DFT results

Ti2SiN (space group P63/mmc)
functional: r2SCAN-L
volume of the conventional unit cell (Z = 2): 98.27 Å³

Au5BiS4 (space group P-1)
functional: r2SCAN
cell volume V (Z = 1): 235.9 Å³

CaLa2IrO6 (space group P2/c)
functional: r2SCAN
conventional cell volume (20 atoms): 307.4 Å³
volume per atom: 15.37 Å³

RbMnO4 (space group I41/a)
functional: r2SCAN
unit cell volume: 414.0 Å³
number of formula units Z: 4

Cs3OI (space group Pm-3m)
functional: revTPSS
unit cell volume (Z = 1): 207.0 Å³

siliceous ferrierite (silicon(IV) oxide) (space group Immm)
functional: r2SCAN
unit-cell volume: 2028 Å³
number of formula units Z: 36

ThCr2Si2-type BaRu2As2
functional: optB88-vdW
volume of the conventional unit cell (Z = 2): 218.7 Å³

LuInCl6 (space group C2/c)
functional: vdW-DF-cx
cell volume V (32 atoms): 849.0 Å³

CoOBr2 (space group Immm)
functional: r2SCAN+U+rVV10
unit cell volume: 162.7 Å³
number of atoms in the cell: 8
volume per atom: 20.34 Å³

ordered Mg0.5Hg0.5Se (space group P4/mmm)
functional: PBEsol
unit cell volume: 87.17 Å³
number of atoms in the cell: 4

Ba12Au6Zn (space group Im-3)
functional: r2SCAN
cell volume: 1596 Å³
number of formula units Z: 2

LiMgFe4O8 (space group F-43m)
functional: PBEsol
remark: not the ground state; doubtful: the run may have ended in a false, metastable or unconverged electronic or spin state
unit-cell volume (56 atoms): 568.1 Å³
volume per atom: 10.15 Å³